Calculated properties

According to r2SCAN+rVV10, CsTl2Sb [Cmcm] has a nearest-neighbour bond length d(Tl–Sb) of 3.21 Å and a nearest-neighbour bond length d(Cs–Tl) of 3.78 Å.
At the r2SCAN level, TiAu6In2 [C2/m] shows a smallest gold–gold separation d_min of 2.81 Å, a nearest-neighbour bond length d(Au–In) of 2.83 Å and a nearest-neighbour bond length d(Ti–Au) of 2.85 Å.
At the r2SCAN level, Cr3Pd12Au [P4/mmm] shows a nearest-neighbour bond length d(Cr–Pd) of 2.72 Å, a smallest palladium–palladium separation d_min of 2.74 Å and a nearest-neighbour bond length d(Pd–Au) of 2.76 Å.
According to r2SCAN+rVV10, Tl4CdI6 [P4/mnc] has a nearest-neighbour bond length d(Cd–I) of 2.85 Å and a nearest-neighbour bond length d(Tl–I) of 3.45 Å.
According to r2SCAN, ThMoB4 [Cmmm] has a smallest boron–boron separation d_min of 1.73 Å, a nearest-neighbour bond length d(Mo–B) of 2.41 Å and a nearest-neighbour bond length d(Th–B) of 2.79 Å.
At the r2SCAN level, SrY4Pd5 [P4/mmm] shows a nearest-neighbour bond length d(Y–Pd) of 2.92 Å and a nearest-neighbour bond length d(Sr–Pd) of 3.32 Å.
At the r2SCAN+rVV10 level, Rb2TlPaI8 [P-1] shows a nearest-neighbour bond length d(Pa–I) of 2.93 Å, a nearest-neighbour bond length d(Tl–I) of 3.33 Å and a nearest-neighbour bond length d(Rb–I) of 3.50 Å.
According to r2SCAN+rVV10, Tl2ThI4Cl2 [C2/m] has a nearest-neighbour bond length d(Th–Cl) of 2.62 Å, a nearest-neighbour bond length d(Th–I) of 3.09 Å and a nearest-neighbour bond length d(Tl–Cl) of 3.34 Å.
According to r2SCAN+U, InCr(BF4)F2 [P1] has a nearest-neighbour bond length d(B–F) of 1.37 Å, a nearest-neighbour bond length d(Cr–F) of 1.92 Å and a nearest-neighbour bond length d(In–F) of 2.22 Å.
At the r2SCAN level, MoCoPt6 [C2/m] shows a smallest platinum–platinum separation d_min of 2.72 Å, a nearest-neighbour bond length d(Mo–Pt) of 2.73 Å and a nearest-neighbour bond length d(Co–Pt) of 2.75 Å.
According to r2SCAN, MoRhIr2 [Ama2] has a smallest iridium–iridium separation d_min of 2.69 Å, a smallest rhodium–rhodium separation d_min of 2.69 Å, a nearest-neighbour bond length d(Mo–Ir) of 2.70 Å and a nearest-neighbour bond length d(Mo–Rh) of 2.70 Å.
At the r2SCAN level, BaCaPd2Zn2 [P-3m1] shows a nearest-neighbour bond length d(Pd–Zn) of 2.56 Å, a nearest-neighbour bond length d(Ca–Zn) of 3.09 Å and a nearest-neighbour bond length d(Ba–Pd) of 3.51 Å.
According to r2SCAN, TiVGeN [P-3m1] has a nearest-neighbour bond length d(V–N) of 2.02 Å, a nearest-neighbour bond length d(Ti–N) of 2.09 Å and a nearest-neighbour bond length d(V–Ge) of 2.64 Å.
According to r2SCAN+rVV10, La5AsS4 [I4/mmm] has a nearest-neighbour bond length d(La–S) of 2.93 Å and a nearest-neighbour bond length d(La–As) of 2.97 Å.
According to r2SCAN, TiNbRhAu [P4mm] has a nearest-neighbour bond length d(Ti–Rh) of 2.67 Å, a nearest-neighbour bond length d(Nb–Rh) of 2.79 Å and a smallest gold–gold separation d_min of 2.86 Å.
According to r2SCAN, Co5Ir2 [C2/m] has a nearest-neighbour bond length d(Co–Ir) of 2.56 Å.
At the r2SCAN level, Sr3Ga3TaSi2O14 (strontium tantalum gallium silicate) [P321] shows a nearest-neighbour bond length d(Si–O) of 1.60 Å, a nearest-neighbour bond length d(Ga–O) of 1.83 Å, a nearest-neighbour bond length d(Ta–O) of 1.98 Å and a nearest-neighbour bond length d(Sr–O) of 2.51 Å.
According to r2SCAN+U, K2USbO6 [Fm-3m] has a nearest-neighbour bond length d(Sb–O) of 1.99 Å, a nearest-neighbour bond length d(U–O) of 2.15 Å and a nearest-neighbour bond length d(K–O) of 2.93 Å.
At the r2SCAN+U level, CuMnAu2O6 [C2/c] shows a nearest-neighbour bond length d(Mn–O) of 1.86 Å, a nearest-neighbour bond length d(Cu–O) of 1.90 Å and a nearest-neighbour bond length d(Au–O) of 1.95 Å.
According to r2SCAN+rVV10, C15H17NO2 [P21] has a nearest-neighbour bond length d(C–H) of 1.08 Å, a nearest-neighbour bond length d(C–O) of 1.22 Å, a smallest carbon–carbon separation d_min of 1.33 Å and a nearest-neighbour bond length d(C–N) of 1.37 Å.
At the r2SCAN level, CaMg3Pd4 [P4/mmm] shows a nearest-neighbour bond length d(Mg–Pd) of 2.74 Å and a nearest-neighbour bond length d(Ca–Pd) of 2.89 Å.
At the r2SCAN level, Y2Mn3Si5 [P4/mnc] shows a nearest-neighbour bond length d(Mn–Si) of 2.39 Å and a nearest-neighbour bond length d(Y–Si) of 2.79 Å.
According to r2SCAN, CuH4P2O6 [P21/c] has a nearest-neighbour bond length d(H–O) of 1.00 Å, a nearest-neighbour bond length d(H–P) of 1.39 Å, a nearest-neighbour bond length d(P–O) of 1.51 Å and a nearest-neighbour bond length d(Cu–O) of 1.92 Å.
At the r2SCAN+rVV10 level, Rb2CaThS4 [P2/m] shows a nearest-neighbour bond length d(Th–S) of 2.76 Å, a nearest-neighbour bond length d(Ca–S) of 2.87 Å and a nearest-neighbour bond length d(Rb–S) of 3.28 Å.